SrIrGe2Si in I4mm | DFT (r2SCAN) | density of states at the Fermi level with spin-orbit coupling: 0.33 per eV per atom
Au$_{4}$Si in C222$_{1}$ | DFT (r2SCAN) | density of states at the Fermi level with spin-orbit coupling: 0.10 per eV per atom
Y$_{3}$IrPtAgIn$_{3}$ in P-6 | DFT (r2SCAN) | density of states at the Fermi level with spin-orbit coupling: 0.60 per eV per atom
HfTiMnRu in F-43m | DFT (r2SCAN) | density of states at the Fermi level with spin-orbit coupling: 0.69 per eV per atom | cohesive energy E$_{c}$ including the spin-orbit interaction: 5.40 eV per atom
KBi2Cl8 in Cmmm | r2SCAN+rVV10 | density of states at the Fermi level with spin-orbit coupling: 0.04 per eV per atom
Sr$_{2}$Ag$_{2}$Sn$_{3}$ in C2/m | DFT (r2SCAN) | density of states at the Fermi level with spin-orbit coupling: 0.48 per eV per atom
TaNi$_{3}$Pd$_{2}$ in Cmmm | DFT (r2SCAN) | density of states at the Fermi level with spin-orbit coupling: 0.52 per eV per atom
niggliite (PtSn) | DFT (r2SCAN) | density of states at the Fermi level with spin-orbit coupling: 0.35 per eV per atom
U$_{2}$Ru$_{2}$Sn in P4/mbm | DFT (r2SCAN) | density of states at the Fermi level with spin-orbit coupling: 1.20 per eV per atom
Sr$_{2}$Ir$_{3}$PtSi$_{4}$ in P-4m2 | DFT (r2SCAN) | density of states at the Fermi level with spin-orbit coupling: 0.41 per eV per atom
La$_{5}$Pb$_{3}$S in P6$_{3}$/mcm | DFT (r2SCAN) | density of states at the Fermi level with spin-orbit coupling: 0.49 per eV per atom
Hf6N in P-31m | DFT (r2SCAN) | density of states at the Fermi level with spin-orbit coupling: 0.66 per eV per atom | cohesive energy E$_{c}$ including the spin-orbit interaction: 6.45 eV per atom